Computed values

Compound & Space group & Method & Result \\
\hline
Ba2Rh3PdSn4 & P-4m2 & r2SCAN & stiffness coefficient c11 123 GPa; stiffness coefficient c12 64.5 GPa; stiffness coefficient c13 73.4 GPa; stiffness coefficient c33 111 GPa \\
ThAg2 & P6/mmm & r2SCAN & stiffness coefficient c11 162 GPa; stiffness coefficient c12 75.3 GPa; stiffness coefficient c13 58.9 GPa; stiffness coefficient c33 116 GPa; stiffness coefficient c44 32.5 GPa \\
HfNiGa2 & I4mm & r2SCAN & stiffness coefficient c11 235 GPa; stiffness coefficient c12 101 GPa; stiffness coefficient c13 107 GPa; stiffness coefficient c33 246 GPa; stiffness coefficient c44 102 GPa; stiffness coefficient c66 83.7 GPa \\
antifluorite Rb2Te & Fm-3m & r²SCAN+rVV10 & stiffness coefficient c11 20.9 GPa; stiffness coefficient c12 9.7 GPa; stiffness coefficient c44 5.1 GPa \\